Computed values

Calculations on NaHg2O2Br (P6222) with DFT (r2SCAN) yield a computed least direct gap of 2.44 eV and a computed band gap with spin-orbit coupling of 2.09 eV.
With hybrid DFT (HSE06), we obtain for Yb2MgSe4 (Fd-3m) a computed least direct gap of 1.64 eV.
Calculations on Fr2NaScI6 (Fm-3m, cubic) with hybrid DFT (HSE06) yield a computed least direct gap of 3.40 eV, a computed band gap with spin-orbit coupling of 3.17 eV and a computed least direct gap with spin-orbit coupling of 3.19 eV.
With hybrid DFT (HSE06), we obtain for GeSi2S6 (C2/c, monoclinic) a computed least direct gap of 2.77 eV and a computed band gap with spin-orbit coupling of 2.77 eV.
Calculations on Cs2Cd3SnSe6 (C2/c, monoclinic) with hybrid DFT (HSE06) yield a computed least direct gap of 1.96 eV.
Calculations on AcTeI (Pmmn) with hybrid DFT (HSE06) yield a computed least direct gap of 2.82 eV, a computed band gap with spin-orbit coupling of 2.61 eV and a computed least direct gap with spin-orbit coupling of 2.61 eV.
Calculations on Ca2BAsN4 (I-4, tetragonal) with hybrid DFT (HSE06) yield a computed least direct gap of 4.80 eV.
Calculations on NaAlI4 (Pnma, orthorhombic) with hybrid DFT (HSE06) yield a computed least direct gap of 4.51 eV and a computed band gap with spin-orbit coupling of 4.28 eV.
Calculations on Cs2CeMg3Cl12 (R-3m, rhombohedral) with hybrid DFT (HSE06) yield a computed least direct gap of 2.25 eV and a computed band gap with spin-orbit coupling of 2.17 eV.
Calculations on KUBS4 (P21/m, monoclinic) with hybrid DFT (HSE06) yield a computed least direct gap of 2.04 eV.
With HSE06+D3, we obtain for Ca4LaO(BO3)3 (Cm, monoclinic) a computed least direct gap of 6.18 eV.
With hybrid DFT (HSE06), we obtain for BaGeS3 (P21/c, monoclinic) a computed least direct gap of 3.15 eV.
With hybrid DFT (HSE06), we obtain for CaMnO2Cl (C2/m, monoclinic) a computed least direct gap of 3.03 eV.
With hybrid DFT (HSE06), we obtain for Mg2HgCdS4 (I-42m, tetragonal) a computed least direct gap of 2.62 eV.
Calculations on double perovskite La2CuIrO6 (P-1, triclinic) with hybrid DFT (HSE06) yield a computed least direct gap of 0.83 eV.
Calculations on KMnP (P4/nmm, tetragonal) with hybrid DFT (HSE06) yield a computed least direct gap of 2.13 eV.